Calculations on Mg2BiPO6 [Cmcm] with r²SCAN yield a conventional cell volume of 489.6 Å³ and a number of atoms in the cell of 40.
With r²SCAN, we obtain for Ba4PdO6 [R-3c] a conventional cell volume (hexagonal axes, 66 atoms) of 1150 Å³.
Calculations on Mg4Mo2O9 [C2/c] with HSE yield a conventional cell volume of 635.4 Å³ and a number of formula units Z of 4.
Calculations on Y2Ni2SiTe [R3m] with GGA-PBEsol yield a conventional cell volume (hexagonal axes) of 346.5 Å³ and a number of atoms in the cell of 18.
Calculations on C6H10EuN3O11P2 [C2/c] with r2SCAN+rVV10 yield a conventional cell volume of 1378 Å³ and a number of formula units Z of 4.
With r²SCAN, we obtain for CaPd4Au8 [I4/mmm] a conventional cell volume (26 atoms) of 472.2 Å³.
With GGA-PBEsol, we obtain for NaSr2NSe [P4/mmm] a conventional cell volume of 118.0 Å³, a number of formula units Z of 1 and a volume per atom of 23.60 Å³.
With EAM (force field), we obtain for CoNiAl5 [Cm] a conventional cell volume of 210.6 Å³, a number of atoms in the cell of 14 and a volume per atom of 15.05 Å³.
Calculations on Au3Bi3Te5Se [Cm] with r²SCAN (remark: doubtful: the cells may differ in a second way, such as a distortion that only some of them made, so their differences needn't come from the stated change) yield a conventional cell volume (24 atoms) of 747.6 Å³.
With r2SCAN+rVV10, we obtain for CaFeOS [Cmc2_1] a conventional cell volume of 268.7 Å³ and a number of formula units Z of 4.
Calculations on Lu3CSb [Pm-3m] with r²SCAN yield a conventional cell volume of 104.9 Å³ and a number of formula units Z of 1.
Calculations on Au3TaSe2Te2 [Cmm2] with PET-MAD-S 1.6 (machine-learned potential) yield a conventional cell volume of 459.6 Å³ and a number of atoms in the cell of 16.
Calculations on Ti2GeSi [Amm2] with PET-OMat-S (machine-learned potential) yield a conventional cell volume of 140.7 Å³, a number of formula units Z of 2 and a volume per atom of 17.59 Å³.
With GAM, we obtain for VO2F [Imma] a conventional cell volume (Z = 4) of 206.8 Å³.
Calculations on AgCu3Ni2Sn2 [Amm2] with GGA-PBE yield a conventional cell volume of 236.7 Å³ and a number of atoms in the cell of 16.
With r²SCAN, we obtain for In2AlN2As [Imm2] a conventional cell volume of 206.6 Å³ and a number of atoms in the cell of 12.